Calculated properties

r2SCAN run on Cd2Mg2S3Se (space group R3m) finished: volume of the unit cell (hexagonal axes) = 597.9 Å³, number of atoms in the cell = 24
PET-MAD-S 1.6 (machine-learned potential) run on Al5P2AsSb2 (space group R3m) finished: volume of the unit cell (hexagonal axes) = 732.2 Å³, number of formula units Z = 3, volume per atom = 24.41 Å³
PBEsol run on tetragonal W2Nb2Si7Ge (space group I4mm, #107) finished: volume of the unit cell = 337.3 Å³, number of formula units Z = 2
r2SCAN+D3(BJ)-ATM run on trigonal LiIrO2 (space group P-3m1, #164) finished: volume of the unit cell (4 atoms) = 40.70 Å³
PBE+D3(BJ) run on monoclinic BiSb5Te9 (space group Cm, #8) finished: volume of the unit cell (30 atoms) = 954.8 Å³
PBEsol run on ScIrCoB2 (space group I-4m2) finished: volume of the unit cell = 110.5 Å³, number of formula units Z = 2, volume per atom = 11.05 Å³
SG4 run on cubic Ca6Sn2O (space group Fm-3m, #225) finished: volume of the unit cell = 934.3 Å³, number of formula units Z = 4
revPBE run on NaCl-type GaP finished: volume of the unit cell = 140.0 Å³, number of formula units Z = 4
r2SCAN run on ScPdSn2 (space group P4/mmm) finished: volume of the unit cell (4 atoms) = 80.72 Å³
r2SCAN run on monoclinic ordered Mg0.25Cd0.25Hg0.25Zn0.25Se (space group Pm, #6) finished: volume of the unit cell (8 atoms) = 213.8 Å³
r2SCAN run on FePt2Ag (space group R-3m) finished: volume of the unit cell (hexagonal axes) = 180.8 Å³, number of atoms in the cell = 12
HISS run on rhombohedral La2YScO6 (space group R3, #146) finished: volume of the unit cell (hexagonal axes, 30 atoms) = 451.5 Å³
r2SCAN run on monoclinic Ca2Rh2Be (space group C2/c, #15) finished: volume of the unit cell = 376.2 Å³, number of atoms in the cell = 20
r2SCAN run on BaSrMg2Co2Ga4 (space group P4/mmm) finished: volume of the unit cell (10 atoms) = 210.5 Å³
SevenNet-0 (machine-learned potential) run on hcp Co (space group P63/mmc, #194) finished: volume of the unit cell = 21.56 Å³, number of atoms in the cell = 2
HSE06 run on trigonal Be6Al2O9 (space group P31m, #157) finished: volume of the unit cell (Z = 2) = 253.6 Å³
MACE-MPA-0 (machine-learned potential) run on ZnAg3 (space group P63/mmc) finished: volume of the unit cell (8 atoms) = 137.1 Å³
WC run on tetragonal CaMg3La2 (space group P4/mmm, #123) finished: volume of the unit cell (Z = 1) = 179.8 Å³
HSE06+D3(BJ) run on monoclinic SiTe2 (space group C2/c, #15) finished: volume of the unit cell (12 atoms) = 371.9 Å³
r2SCAN run on rhombohedral Ni3RhSe6 (space group R3, #146) finished: volume of the unit cell (hexagonal axes, 30 atoms) = 536.7 Å³
PET-MAD-S 1.6 (machine-learned potential) run on cubic RbF (space group Fm-3m, #225) finished: volume of the unit cell (Z = 4) = 177.8 Å³
r2SCAN+rVV10 run on orthorhombic FrAg4Cl7 (space group Immm, #71) finished: volume of the unit cell = 594.0 Å³, number of formula units Z = 2
r2SCAN run on hexagonal SrCu3Ga2 (space group P6/mmm, #191) finished: volume of the unit cell (Z = 1) = 102.0 Å³
SevenNet-l3i5 (machine-learned potential) run on cubic MnPd (space group Pm-3m, #221) finished: volume of the unit cell = 30.59 Å³, number of formula units Z = 1